crystal	space group	functional	E_vac − E_VBM [eV]
ISb2Te(0001) slab	No. 166	r2SCAN+rVV10	4.31